| Crystal | Symmetry | System | Functional | Remark | Result |
|---|---|---|---|---|---|
| Li$_2$GaVO$_4$ | I$\bar{4}$ | - | MACE-MPA-0 (machine-learned potential) | - | lowest ω$_{opt}$(Γ) (< 0 if imaginary) 169.5 cm-1 |
| Ge$_2$MgSe$_2$Te | Immm | - | DFT-PBEsol | - | lowest ω$_{opt}$(Γ) (< 0 if imaginary) -79.55 cm-1 |
| YZr2N3 | I4/mmm | -0.5% biaxial strain in the (001) plane | DFT-HSE06 | - | lowest ω$_{opt}$(Γ) (< 0 if imaginary) 179.9 cm-1 |
| MgInGaTe$_2$S$_2$ | P1 | - | PET-MAD-S 1.6 (machine-learned potential) | - | lowest ω$_{opt}$(Γ) (< 0 if imaginary) 69.75 cm-1 |
| YZrTaO6 | P42nm | - | DFT-PBEsol | - | lowest ω$_{opt}$(Γ) (< 0 if imaginary) 67.90 cm-1; orientationally averaged electronic relative permittivity ε$_r$,∞ 4.977; directionally averaged long-wavelength refractive index 2.231; birefringence (n$_e$ − n$_o$) 0.099 |
| VPtS$_3$Te | P3m1 | same cell size and shape as SnPtS$_3$Te | r2SCAN+rVV10 | - | lowest ω$_{opt}$(Γ) (< 0 if imaginary) -30.41 cm-1 |
| CuAu-type NbIr | - | - | N12 | - | lowest ω$_{opt}$(Γ) (< 0 if imaginary) 144.8 cm-1 |
| silver aluminum sulfide (AgAlS$_2$) | R$\bar{3}$m | - | DFT-PBEsol | - | lowest ω$_{opt}$(Γ) (< 0 if imaginary) 67.89 cm-1 |
| RhScBr$_6$ | C2 | same cell size and shape as RhAlBr$_6$ | HSE06+D3 | - | lowest ω$_{opt}$(Γ) (< 0 if imaginary) 65.27 cm-1 |
| MgPd$_5$ | Cmmm | at 1.5 GPa | DFT-PBEsol | - | lowest ω$_{opt}$(Γ) (< 0 if imaginary) 128.0 cm-1 |
| Pd$_5$Pb$_7$ | I4mm | same cell size and shape as Pd$_5$Sn$_7$ | DFT-r2SCAN | - | lowest ω$_{opt}$(Γ) (< 0 if imaginary) 36.69 cm-1 |
| TiSnPt$_3$Se$_{10}$ | P3m1 | at 1.5 GPa | rVV10 | - | lowest ω$_{opt}$(Γ) (< 0 if imaginary) 19.74 cm-1 |
| Mn$_2$IrAl | F$\bar{4}$3m | - | DFT-PBEsol | doubtful | lowest ω$_{opt}$(Γ) (< 0 if imaginary) 224.7 cm-1 |
| Mg$_4$RhPd$_2$Au | R$\bar{3}$m | uniaxial strain ε = +1% along [0001] | DFT-PBEsol | - | lowest ω$_{opt}$(Γ) (< 0 if imaginary) 78.48 cm-1 |
| MoPd$_2$ | Immm | - | DFT-PBEsol | - | lowest ω$_{opt}$(Γ) (< 0 if imaginary) 142.5 cm-1 |
| stannite Cu2ZnGeSe4 | I-42m | +1.8% shear strain between [001] and [100] | CHGNet 0.3.0+D3(BJ) (machine-learned potential) | - | lowest ω$_{opt}$(Γ) (< 0 if imaginary) 12.66 cm-1 |
| BaHBrCl | Pm | (001) biaxial strain, ε = +1% | DFT-r2SCAN | - | lowest ω$_{opt}$(Γ) (< 0 if imaginary) 45.93 cm-1; orientationally averaged electronic relative permittivity ε$_r$,∞ 2.969; directionally averaged long-wavelength refractive index 1.723 |
| inverse Heusler Mn2FeAl | F-43m | - | HSE12 | doubtful | lowest ω$_{opt}$(Γ) (< 0 if imaginary) 162.7 cm-1 |
| BaCdS$_2$ | R$\bar{3}$m | - | PET-OMat-S (machine-learned potential) | - | lowest ω$_{opt}$(Γ) (< 0 if imaginary) 57.23 cm-1 |
| Cs$_2$Ag$_2$SeTe | P$\bar{6}$m2 | - | DFT-r2SCAN | - | lowest ω$_{opt}$(Γ) (< 0 if imaginary) 37.19 cm-1 |
| HfZrSe3Te | P3m1 | +2% biaxial strain in the (0001) plane | r2SCAN+rVV10 | - | lowest ω$_{opt}$(Γ) (< 0 if imaginary) 22.26 cm-1 |
| CsRbBi2S4 | C2 | +3.6% shear strain between [100] and [010] | PET-OMat-S (machine-learned potential) | - | lowest ω$_{opt}$(Γ) (< 0 if imaginary) 34.46 cm-1 |
| Cd4ZnSTe4 | R3m | -1.5% biaxial strain in the (11-20) plane | PET-MAD-S 1.6 (machine-learned potential) | - | lowest ω$_{opt}$(Γ) (< 0 if imaginary) 18.74 cm-1 |
| CsAg$_2$ScP$_2$O$_8$ | P$\bar{3}$m1 | same cell size and shape as CsK$_2$ScP$_2$O$_8$ | DFT-r2SCAN | - | lowest ω$_{opt}$(Γ) (< 0 if imaginary) -159.7 cm-1 |
| C$_3$GeSi$_6$ | R3m | - | DFT-PBEsol | - | lowest ω$_{opt}$(Γ) (< 0 if imaginary) 82.40 cm-1 |
| Zr$_2$RuSi$_2$ | Immm | - | DFT-PBEsol | - | lowest ω$_{opt}$(Γ) (< 0 if imaginary) 148.6 cm-1; λ 0.376; mean free path l$_e$ of conduction electrons at room temperature 4.869 nm |
| V$_2$SiMoC$_4$ | P3m1 | (0001) biaxial strain, ε = -1% | DFT-PBEsol | - | lowest ω$_{opt}$(Γ) (< 0 if imaginary) 71.19 cm-1 |
| CdYAsSe | R3m | - | vdW-DF-cx | - | lowest ω$_{opt}$(Γ) (< 0 if imaginary) 21.31 cm-1 |
| ZrAl3-type Pd$_3$In | - | uniaxial ε_[001] = +2%, ε$_⊥$ = 0 | DFT-r2SCAN | - | lowest ω$_{opt}$(Γ) (< 0 if imaginary) 92.64 cm-1 |
| ZrTiW$_2$Si$_2$ | P4mm | - | PET-MAD-S 1.6 (machine-learned potential) | - | lowest ω$_{opt}$(Γ) (< 0 if imaginary) 130.0 cm-1 |
| hexagonal Al$_4$SiC$_4$ | - | uniaxial strain ε = +1% along [1$\bar{1}$00] | PET-OMat-S+D3(BJ) (machine-learned potential) | - | lowest ω$_{opt}$(Γ) (< 0 if imaginary) 80.42 cm-1 |
| TaW$_2$Ti | Imm2 | same cell size and shape as TaW$_2$Mo | DFT-PBEsol | - | lowest ω$_{opt}$(Γ) (< 0 if imaginary) 132.3 cm-1 |